Computed values

MgIn2GeN4 (I-4, tetragonal) / PET-OMAD-S (machine-learned potential) / elastic constant C44: 91.14 GPa / Poisson's ratio (Hill average): 0.301 / longitudinal speed of sound in a polycrystal: 6.224 km/s / transverse speed of sound in a polycrystal: 3.323 km/s / elastic Debye temperature: 463.8 K
Ti2NbAu (P42/mmc, tetragonal) / LDA / density: 9.95 g/cm³ / states at Fermi level: 0.66 per eV per atom
Sn5Si3 (P-43m, cubic) / PBEsol / formation energy: 0.1 eV per atom
rocksalt LiI, -0.75% biaxial strain parallel to (001) / PBEsol (remark: doubtful) / mean electron effective mass: 0.56 electron masses
VOF2 (Fdd2, orthorhombic) / PBE / formation energy: -2.7 eV per atom
D03 Cu3Al, under 20 GPa / PBE / density of states within about 0.2 eV of the Fermi level: 0.256 states/eV per atom / mean Fermi velocity: 11.94 10⁵ m/s
InSb(P2O7)2 (Pna21, orthorhombic) / r2SCAN / electronic permittivity: 2.78
ThRhSi3 (I4mm) / r2SCAN / density: 7.93 g/cm³ / energy above competing phases: -11 meV/atom / cohesive energy: 5.90 eV/atom / states at Fermi level: 0.31 per eV per atom